Crystal; Symmetry; Method; Result
ordered BaSn0.5Ge0.5; Amm2, No. 38; r2SCAN; "per-atom electron population of the occupied Ba(5p) states 6.0; band center ε_5p − EF of occupied Ba states -14.30 eV; per-atom electron population of the occupied Sn(5s) states 1.6; band center ε_5s − EF of occupied Sn states -7.20 eV; per-atom electron population of the occupied Sn(5p) states 3.5; band center ε_5p − EF of occupied Sn states -2.03 eV"
Rh2CuZn6; C2/m, No. 12; r2SCAN; "per-atom electron population of the occupied Rh(4d) states 8.8; band center ε_4d − EF of occupied Rh states -2.31 eV; per-atom electron population of the occupied Cu(3d) states 9.8; band center ε_3d − EF of occupied Cu states -3.03 eV; per-atom electron population of the occupied Zn(3d) states 10; band center ε_3d − EF of occupied Zn states -7.60 eV"
Y3HgCd3Ga2; P-62m, No. 189; r2SCAN; "per-atom electron population of the occupied Ga(4s) states 1.3; band center ε_4s − EF of occupied Ga states -6.23 eV; per-atom electron population of the occupied Ga(4p) states 3.0; band center ε_4p − EF of occupied Ga states -1.82 eV"
ScZr2Rh5; Pbam, No. 55; r2SCAN; "per-atom electron population of the occupied Sc(3d) states 1.7; band center ε_3d − EF of occupied Sc states -2.52 eV; per-atom electron population of the occupied Zr(4d) states 2.9; band center ε_4d − EF of occupied Zr states -2.90 eV; per-atom electron population of the occupied Rh(4d) states 8.3; band center ε_4d − EF of occupied Rh states -2.58 eV"